At the PBEsol level, W2CuCS2 (P3m1) shows a resistivity times mean free path, ρλ (along c) of 51.70 10⁻¹⁶ Ω m².
At the PBEsol level, TaTi2Mo3 (P4/mmm) shows a resistivity times mean free path, ρλ (along c) of 5.353 10⁻¹⁶ Ω m².
According to PBEsol, Mg5Au (P4/mmm) (on the lattice of Mg5Ni) has a resistivity times mean free path, ρλ (along c) of 10.35 10⁻¹⁶ Ω m².
At the r2SCAN level, SrRhSb (P63/mmc) shows a resistivity times mean free path, ρλ (along c) of 33.93 10⁻¹⁶ Ω m².